Calculated properties

r2SCAN predicts that hexagonal Mg3Rh2Cd3 (P-62m, No. 189) has a rigidity modulus of 34 GPa and a Young's modulus (Y) of 90 GPa.
r2SCAN predicts that Y2CoRhC (P4/mmm) has a rigidity modulus of 59.8 GPa, a Young's modulus (Y) of 154 GPa, a Poisson's ratio of 0.29, a theoretical density of 6.71 g/cm³, a modulus of hydrostatic compression of 120 GPa and a universal anisotropic index of 1.4.
r2SCAN predicts that Lu2SiI2 (R-3m) has a rigidity modulus of 13 GPa and a Young's modulus (Y) of 32 GPa.
r2SCAN predicts that Ag16FeAl7B8O32 (I-4) has a rigidity modulus of 43 GPa and a Young's modulus (Y) of 119 GPa.
r2SCAN predicts that monoclinic Zr3Zn4Ga2 (C2/m, No. 12) has a rigidity modulus of 85.4 GPa, a Young's modulus (Y) of 207 GPa, a Poisson's ratio of 0.21, a theoretical density of 7.30 g/cm³, a modulus of hydrostatic compression of 119 GPa and a universal anisotropic index of 0.27.
r2SCAN predicts that monoclinic NiPd (C2/m, No. 12) has a rigidity modulus of 63.0 GPa, a Young's modulus (Y) of 170 GPa, a Poisson's ratio of 0.35, a theoretical density of 10.6 g/cm³, a modulus of hydrostatic compression of 189 GPa and a universal anisotropic index of 1.7.
r2SCAN+U gives Ca2VF8 (C2/m) a rigidity modulus of 28.9 GPa, a Young's modulus (Y) of 76.8 GPa, a Poisson's ratio of 0.33, a theoretical density of 3.26 g/cm³, a modulus of hydrostatic compression of 74.7 GPa and a universal anisotropic index of 5.7.
r2SCAN predicts that hexagonal Zr4SnC2As (P-6m2, No. 187) has a rigidity modulus of 96.3 GPa, a Young's modulus (Y) of 238 GPa, a Poisson's ratio of 0.24, a theoretical density of 6.99 g/cm³, a modulus of hydrostatic compression of 149 GPa and a universal anisotropic index of 0.06.
r2SCAN+rVV10 gives triclinic TlPuH2Br8 (P-1, No. 2) a rigidity modulus of 4.1 GPa, a Young's modulus (Y) of 11.1 GPa, a Poisson's ratio of 0.33, a theoretical density of 4.83 g/cm³, a modulus of hydrostatic compression of 10.6 GPa and a universal anisotropic index of 3.0.
r2SCAN gives orthorhombic La6AuZn5 (Immm, No. 71) a rigidity modulus of 25.2 GPa, a Young's modulus (Y) of 65.2 GPa, a Poisson's ratio of 0.29, a theoretical density of 7.07 g/cm³, a modulus of hydrostatic compression of 52.8 GPa and a universal anisotropic index of 0.52.
r2SCAN gives MnRuAl3 (P4mm) a rigidity modulus of 101 GPa and a Young's modulus (Y) of 246 GPa.
r2SCAN gives triclinic Sr2B5O9(OH)·H2O (P1, No. 1) a rigidity modulus of 44.8 GPa, a Young's modulus (Y) of 112 GPa, a Poisson's ratio of 0.25, a theoretical density of 3.23 g/cm³, a modulus of hydrostatic compression of 70.3 GPa and a universal anisotropic index of 1.4.
r2SCAN+U predicts that rhombohedral Co2InSnO6 (R3, No. 146) has a rigidity modulus of 78.7 GPa, a Young's modulus (Y) of 206 GPa, a Poisson's ratio of 0.31, a theoretical density of 6.80 g/cm³, a modulus of hydrostatic compression of 177 GPa and a universal anisotropic index of 0.13.
r2SCAN+rVV10 predicts that tetragonal NaLiS (P4/nmm, No. 129) has a rigidity modulus of 27 GPa and a Young's modulus (Y) of 66 GPa.
r2SCAN gives cubic Sc2NiPt (Fm-3m, No. 225) a rigidity modulus of 45.9 GPa, a Young's modulus (Y) of 124 GPa, a Poisson's ratio of 0.35, a theoretical density of 8.53 g/cm³, a modulus of hydrostatic compression of 135 GPa and a universal anisotropic index of 0.17.
r2SCAN predicts that HfCu2Zn4 (I4/mmm) has a rigidity modulus of 54.5 GPa, a Young's modulus (Y) of 143 GPa, a Poisson's ratio of 0.31, a theoretical density of 9.55 g/cm³, a modulus of hydrostatic compression of 128 GPa and a universal anisotropic index of 0.40.
r2SCAN predicts that Hf4C2BiS (P-6m2) has a rigidity modulus of 85.7 GPa, a Young's modulus (Y) of 217 GPa, a Poisson's ratio of 0.26, a theoretical density of 12.3 g/cm³, a modulus of hydrostatic compression of 153 GPa and a universal anisotropic index of 0.09.
r2SCAN gives tetragonal Y2Rh3IrSi4 (P-4m2, No. 115) a rigidity modulus of 101 GPa, a Young's modulus (Y) of 253 GPa, a Poisson's ratio of 0.25, a theoretical density of 8.07 g/cm³, a modulus of hydrostatic compression of 170 GPa and a universal anisotropic index of 0.19.
r2SCAN gives hexagonal Zr4BiSbP2 (P-6m2, No. 187) a rigidity modulus of 69.8 GPa, a Young's modulus (Y) of 175 GPa, a Poisson's ratio of 0.25, a theoretical density of 7.26 g/cm³, a modulus of hydrostatic compression of 116 GPa and a universal anisotropic index of 0.64.
r2SCAN predicts that hexagonal BaIr2Al9 (P6/mmm, No. 191) has a rigidity modulus of 61.0 GPa, a Young's modulus (Y) of 150 GPa, a Poisson's ratio of 0.23, a theoretical density of 5.45 g/cm³, a modulus of hydrostatic compression of 93.2 GPa and a universal anisotropic index of 0.14.
r2SCAN gives NbCoRhZn (F-43m) a rigidity modulus of 72.1 GPa, a Young's modulus (Y) of 193 GPa, a Poisson's ratio of 0.34, a theoretical density of 9.53 g/cm³, a modulus of hydrostatic compression of 200 GPa and a universal anisotropic index of 1.3.
r2SCAN+U predicts that trigonal MgInMoF6 (P-31c, No. 163) has a rigidity modulus of 12.6 GPa, a Young's modulus (Y) of 34.1 GPa, a Poisson's ratio of 0.35, a theoretical density of 3.81 g/cm³, a modulus of hydrostatic compression of 34.8 GPa and a universal anisotropic index of 0.81.
r2SCAN+rVV10 predicts that MgIn2O4 (Imma) has a rigidity modulus of 58 GPa and a Young's modulus (Y) of 154 GPa.
r2SCAN+U gives orthorhombic ZnFeO(BO3) (Pmc21, No. 26) a rigidity modulus of 68.0 GPa, a Young's modulus (Y) of 180 GPa, a Poisson's ratio of 0.32, a theoretical density of 4.79 g/cm³, a modulus of hydrostatic compression of 167 GPa and a universal anisotropic index of 0.61.